First-principles data

At the r²SCAN level, monoclinic Ni7Al3 (C2/m) shows a unit cell volume of 222.4 Å³, a number of atoms in the cell of 20 and a volume per atom of 11.12 Å³. At the MACE-MPA-0 (machine-learned potential) level, tetragonal BaSrRhO4 (I4mm) shows a unit cell volume (Z = 2) of 211.7 Å³. At the GGA-PBEsol level, tetragonal AgScSe2 (I-42d) shows a unit cell volume (16 atoms) of 425.6 Å³. According to SevenNet-l3i5 (machine-learned potential), orthorhombic CoFePtNi (Pmmm) has a conventional cell volume of 49.03 Å³, a number of formula units Z of 1 and a volume per atom of 12.26 Å³. At the PET-OMat-S (machine-learned potential) level, trigonal BaSr2Hf3O9 (P-3m1) shows a cell volume of 215.9 Å³ and a number of atoms in the cell of 15. At the DFT-LDA level, tetragonal Bi2O2Se (I4/mmm) shows a cell volume (10 atoms) of 181.3 Å³. According to vdW-DF2, orthorhombic InGaSe2 (Pmm2) has a cell volume of 497.6 Å³, a number of formula units Z of 4 and a volume per atom of 31.10 Å³. According to r2SCAN+rVV10, cubic Ir3GaC (Pm-3m) has a volume of the unit cell of 66.46 Å³ and a number of formula units Z of 1. At the GGA-PBEsol level, cubic BaSrFeBiO6 (F-43m) (remark: not the ground state) shows a unit cell volume (40 atoms) of 548.3 Å³ and a volume per atom of 13.71 Å³. According to r2SCAN+rVV10, Sc4PbBi3 (Pm-3m) has a unit-cell volume (8 atoms) of 213.2 Å³. According to DFT-LDA, B2 MnNi (Pm-3m) (remark: not the ground state) has a volume of the conventional unit cell (2 atoms) of 21.78 Å³. At the r²SCAN level, rhombohedral Y2Cu7 (R-3m) shows a volume of the unit cell (hexagonal axes) of 822.4 Å³ and a number of formula units Z of 6. According to DFT-LDA, tetragonal Ti4IrAg (P4/mmm) has a unit cell volume (6 atoms) of 92.70 Å³ and a volume per atom of 15.45 Å³. At the GGA-PBEsol level, tetragonal Ta2RuNiSn2 (I-42d) shows a cell volume V of 440.4 Å³ and a number of formula units Z of 4. At the HSE level, monoclinic Lu2BiTe (C2/m) shows a volume of the unit cell of 229.8 Å³ and a number of formula units Z of 2. According to MACE-MPA-0 (machine-learned potential), zinkosite (ZnSO4) has a unit cell volume (24 atoms) of 290.9 Å³. According to PET-OMAD-S (machine-learned potential), SnTe (Pm-3m) has a cell volume V of 54.95 Å³, a number of atoms in the cell of 2 and a volume per atom of 27.47 Å³. At the PET-MAD-S 1.6+D3(BJ) (machine-learned potential) level, trigonal PtS2 (P-3m1) (remark: doubtful: it relaxed to a cell whose proportions differ from the given one's by over 8%) shows a unit-cell volume of 55.57 Å³, a number of formula units Z of 1 and a volume per atom of 18.52 Å³. At the PET-OMat-S+D3(BJ) (machine-learned potential) level, Ba2YNbO6 (Fm-3m) shows a conventional cell volume of 613.2 Å³, a number of atoms in the cell of 40 and a volume per atom of 15.33 Å³. According to WC, wurtzite CdS (P6_3mc) has a unit cell volume of 98.70 Å³, a number of atoms in the cell of 4 and a volume per atom of 24.67 Å³. According to HSE, triclinic NaMgAl3N4 (P-1) has a unit cell volume of 412.2 Å³ and a number of atoms in the cell of 36. At the r²SCAN level, rhombohedral Ba4HfSn2RuO12 (R-3m) shows a cell volume V (hexagonal axes, Z = 3) of 892.3 Å³. At the r2SCAN+U level, orthorhombic Ti22Ta2O49 (Pmm2) shows a conventional cell volume of 835.1 Å³ and a number of atoms in the cell of 73. According to r2SCAN+D3(BJ), trigonal W2SeTe3 (P3m1) has a cell volume V (6 atoms) of 144.9 Å³. At the HSE level, monoclinic CsRbNa4Ag6P4 (P2/m) shows a unit cell volume of 396.0 Å³, a number of atoms in the cell of 16 and a volume per atom of 24.75 Å³. According to r2SCAN+rVV10, Ag3FeCl6 (P21/c) has a unit cell volume of 411.0 Å³ and a number of atoms in the cell of 20. According to r2SCAN+rVV10, NaScTe2 (R-3m) has a unit-cell volume (hexagonal axes, Z = 3) of 341.3 Å³ and a volume per atom of 28.44 Å³. At the r2SCAN+rVV10 level, rhombohedral Sb2Po2Te (R-3m) shows a unit-cell volume (hexagonal axes, 15 atoms) of 509.4 Å³ and a volume per atom of 33.96 Å³. According to HSE, Cu5Ag (P-6m2) has a volume of the conventional unit cell of 78.80 Å³, a number of atoms in the cell of 6 and a volume per atom of 13.13 Å³. According to GGA-PBEsol, Ta4FeP (P4/mcc) has a volume of the unit cell (12 atoms) of 184.7 Å³ and a volume per atom of 15.39 Å³. At the r²SCAN level, orthorhombic Ba3H5Br (Cmcm) shows a cell volume V of 758.2 Å³, a number of formula units Z of 4 and a volume per atom of 21.06 Å³. At the r²SCAN level, InAlO2 (R-3m) shows a volume of the unit cell (hexagonal axes) of 140.5 Å³, a number of formula units Z of 3 and a volume per atom of 11.71 Å³.